compound & space group & system & theory & lowest optical phonon at the zone centre (negative if imaginary) [cm⁻¹] \\
\hline
CaCu2SiSe4 & I-42m & - & PBEsol+U+D4 & 20.69 \\
copper(I) nitrate & R3̄c, No. 167 & - & DFT (PBEsol) & 108.3 \\
Hg₂Mg₂Se₃Te & P3m1, No. 156 & - & DFT (PBEsol) & 19.83 \\
TiAlC2 & P4/mmm & on the lattice of HfAlC2 & BEEF-vdW & 129.8 \\
Bi₂PoSe₂ & R3m, No. 160 & - & PET-MAD-S 1.6+D3(BJ) (machine-learned potential) & 34.67 \\
AuCo₂Fe₂Ti & Imm2, No. 44 & +2% biaxial strain in the (001) plane, other dimensions held & EAM (force field) & 70.15 \\
zirconium monotelluride & Pnma, No. 62 & on the lattice of TiTe & PET-OMat-S (machine-learned potential) & 82.58 \\
Hf2GaC & R3m & - & DFT (r2SCAN) & 101.0 \\
CoZr₂Si₂ & C2/m, No. 12 & +0.8% uniaxial strain along [010] & DFT (PBEsol) & 120.4 \\
BiLaO₄ & C2/c, No. 15 & - & DFT (PBEsol) & 91.69 \\
sodium bismuth tungstate & I4̄, No. 82 & - & PET-OMAD-S (machine-learned potential) & 56.81 \\
BaRa₃O₄ & Cmmm, No. 65 & - & HISS+SOC & 46.21 \\